| compound | symmetry | system | method | DOS within ~0.2 eV of EF [states/eV per atom] |
|---|---|---|---|---|
| Al4AsSbBi2 | P2/m | at 1.5 GPa | HSE | 0.367 |